DFT results

Within HSE, RbTeF5 (Pnma) is found to have a calculated band gap of 6.63 eV. Within HSE, the (101̄0) surface plane of Na₂(NH₃)₂B₁₂H₁₂ (#164) (H-terminated, with H and NaN beneath, from the bulk band edges) is found to have a surface ionization energy of 7.50 eV. Within r2SCAN with spin–orbit coupling, YbBr₂ (#60) is found to have a valence spin splitting of 0.00 meV, a valence spin splitting coefficient α of 0.00 eV Å, a conduction spin splitting of 0.00 meV and a conduction spin splitting coefficient α of 0.00 eV Å. La₂WN₄ (#70) was studied in r²SCAN, where its mean longitudinal polar phonon equals 51 meV. Rb₂UO₂Se₂ (#12) was studied in r2SCAN+rVV10, where its electrons per atom (filled shells, O 2p) equals 4.4, its band centre from the valence band top (filled shells, O 2p) equals -3.77 eV, its electrons per atom (filled shells, Se 4p) equals 4.7 and its band centre from the valence band top (filled shells, Se 4p) equals -0.85 eV. AgNO₂ (#44) was studied in r2SCAN+rVV10, where its highest mode slope equals 1.4 cm-1/GPa, its highest mode Gruneisen parameter equals 0.04, its least Gruneisen parameter of modes from 50 cm-1 equals -0.8 and its bulk modulus equals 37 GPa. LaPd₂In (#51) was studied in r²SCAN, where its electrons per atom (filled shells, La 5d) equals 2.0, its band centre from the Fermi level (filled shells, La 5d) equals -2.80 eV, its electrons per atom (filled shells, La 4f) equals 0.2, its band centre from the Fermi level (filled shells, La 4f) equals -2.24 eV, its electrons per atom (filled shells, Pd 4d) equals 9.3 and its band centre from the Fermi level (filled shells, Pd 4d) equals -3.25 eV. Within GGA-PBEsol, Cs2PbO2 (P-1) is found to have an electron effective mass of 0.77 electron masses. Within r²SCAN, Ba₂Pd₆ZnSn (#12) is found to have a plasma frequency of 3.01 eV, a rms Fermi velocity of 5.20 ×10⁵ m/s, a resistivity times mean free path of 29.2 ×10⁻¹⁶ Ω m², a lowest plasma frequency of 2.49 eV, a highest plasma frequency of 3.36 eV and a resistivity times mean free path along best axis of 23.7 ×10⁻¹⁶ Ω m². Within HSE, Fe₂Co₃Pt₅ (#123) is found to have a calculated band gap of 0.00 eV. Within r²SCAN, Y₄Fe₂Ga₅ (#10) is found to have a log moment slope with log volume of 0.77 and a hydrostatic bulk modulus of 71.4 GPa. Zr₅Al₃S (#193) was studied in r²SCAN, where its resistivity times mean free path along worst axis equals 30.8 ×10⁻¹⁶ Ω m² and its spin polarisation of current equals 6 %. Within r2SCAN+DMFT at 600 K with a fixed double counting, TiTa₅C₃ (#12) is found to have a magnetic ions' share of the states at the poorer edge of the gap by DMFT, taken as 0 if there is no gap or a wide band sets it of 0.00 %. C15H9BrClN2O3Re (P-1) was studied in r2SCAN+rVV10, where its electron effective mass equals 8.10 electron masses. Li2Be2PSb (P4mm) was studied in r²SCAN, where its density equals 3.292 g/cm³, its mean distance to the nearest neighbour equals 2.449 Å, its lattice constant a equals 3.826 Å, its lattice constant c equals 6.363 Å and its mean distance from the Sb site to its 4 nearest neighbours equals 2.486 Å. P2S3 (P-1) was studied in M06-SX, where its calculated band gap equals 3.02 eV. Within HSE, Ag₂Au₂SiSe₄ (#23) is found to have a calculated band gap of 1.05 eV. VFeB₆ (#31) was studied in r²SCAN, where its volume equals 7.4 Å³ per atom. Within r²SCAN, Sc₂ZrRu₃ (#123) is found to have a magnetic moment of 0.00 μB per atom. Within r2SCAN shifted to the HSE06 gap, KNa₂AlH₆ (#146) is found to have a refractive index at long wavelengths of 1.68, an electronic permittivity of 2.83, a refractive index at 589 nm of 1.72, a birefringence at long wavelengths of 0.010, a birefringence at 589 nm of 0.011 and a Abbe number of 23. MnSeS (#160) was studied in r2SCAN+rVV10 shifted to the HSE06 gap, where its calculated onset above band gap equals 0.49 eV, its onset of direct absorption at 10 per μm equals 1.11 eV, its direct absorption at 589 nm equals 36 per μm and its efficiency of an ideal solar cell 0.5 μm thick by direct absorption equals 7.1 %. Within GGA-PBEsol, Sr₂SH₂ (#164) (+4.5% shear, axes [11̄00] and [0001]) is found to have a median energy of the optical transitions of 6.341 eV, an energy relative to the unstrained cell of 4.161 meV/atom and a shear stress of 1.452 GPa. Y2RhSi2 (C2/m) was studied in r²SCAN, where its elastic constant (C44) equals 81.6 GPa, its elastic constant (C55) equals 64.2 GPa, its elastic constant (C66) equals 85.9 GPa, its elastic constant (C15) equals -9.1 GPa, its elastic constant (C25) equals 1.0 GPa and its elastic constant (C35) equals 1.7 GPa. Ta₂VRh₅ (#55) was studied in r²SCAN, where its field gradient Vzz (Ta) equals -2.63 ×10²¹ V/m², its field gradient's asymmetry (Ta) equals 0.15, its quadrupole coupling size (Ta) equals 202 MHz, its highest NQR line (Ta) equals 43.1 MHz, its field gradient Vzz (V) equals 3.07 ×10²¹ V/m² and its field gradient's asymmetry (V) equals 0.31.